DFT-r2SCAN gives CdPtY₄ (space group No. 216) a calculated density of 6.83 g/cm^3, an energy above the convex hull of competing phases of -13 meV per atom, a cohesive energy of 4.53 eV per atom and a N(EF) of 0.85 per eV per atom.